First-principles data

r²SCAN run on Ba2Ca2Mg15 (R-3m, no. 166) finished: formation energy per atom = -0.06 eV/atom
AM05 run on N2TaTi (Cmc21, no. 36) finished: formation energy per atom = -1.63 eV/atom
vdW-DF-C09 run on Pb7Se3Te4 (R-3m, no. 166), 14% unlike-species pairs, R-3m ordering (remark: doubtful: it includes the strain energy of another functional's geometry) finished: formation energy per atom = -0.49 eV/atom
r²SCAN run on AgAu2Ga (P21/c, no. 14) finished: formation energy per atom = -0.09 eV/atom